- Ge₄Mn₈Sc (P6/mmm): r2SCAN magnetic moment per formula unit 0.00 μB